Calculated properties

We ran PET-OMAD-S (machine-learned potential) on orthorhombic Sr2AuSb (strontium gold antimonide) in Amm2 and found that its isotropic shear modulus μ (Hill approximation) is 21.01 GPa, its aggregate Young's modulus Y (VRH) is 53.82 GPa, its E − E(Fm-3m) is 28.89 meV per atom, its Poisson's ratio (Voigt–Reuss–Hill average) is 0.281, its longitudinal sound velocity vl (polycrystalline) is 3.214 km s⁻¹ and its transverse acoustic velocity vT in polycrystalline form is 1.775 km s⁻¹. When tetragonal ZrTa4 intermetallic in I4/m is calculated with DFT (r2SCAN), the C16 is 5.5 GPa. When trigonal CMoNTi in P-3m1 is calculated with PBEsol+DMFT, the maximum long-time d-shell magnetic moment in the paramagnetic phase is 0.208 μ_B, the maximum instantaneous local moment of a d shell is 1.724 μ_B and the mass enhancement factor is 1.208. When hexagonal Ta2Mn3Sn intermetallic in P63/mmc is calculated with DFT (r2SCAN), the Ta 5d orbital occupancy per atom is 4.1, the occupied Ta 5d band centre relative to EF is -2.05 eV, the Mn 3d orbital occupancy per atom is 5.7, the occupied Mn 3d band centre relative to EF is -2.85 eV, the Sn 5s orbital occupancy per atom is 1.3 and the occupied Sn 5s band centre relative to EF is -8.90 eV.